First-principles data

double perovskite Bi₂FeCrO₆ by r²SCAN+U => cell volume V (hexagonal axes) 367.8 Å³, number of atoms in the cell 30, volume per atom 12.26 Å³
Ag1 Lu1 O1 Se1 (P4/nmm) by LDA => volume of the conventional unit cell (8 atoms) 132.6 Å³
Ba4LiCu2AgAs4 (Cm) by HSE06 => unit cell volume (24 atoms) 738.2 Å³, volume per atom 30.76 Å³
Sn1 Ti1 (P6₃/mmc) by PET-OMAD-S (machine-learned potential) => conventional cell volume (Z = 4) 194.0 Å³, volume per atom 24.25 Å³
As2 Ba1 Be1 Sr1 (Cm) by PET-MAD-S 1.6 (machine-learned potential) => conventional cell volume (20 atoms) 576.1 Å³, volume per atom 28.81 Å³
Al1 In4 P2 Sb3 (Cm) by PBEsol => cell volume V 589.0 Å³, number of atoms in the cell 20, volume per atom 29.45 Å³
Cd1 S2 Zn1 (P4̄m2) by r²SCAN+rVV10 => volume of the conventional unit cell 88.12 Å³, number of formula units Z 1
Hf2 Pt1 Sb1 Ti4 (Pm) by HSE06 => cell volume (8 atoms) 143.5 Å³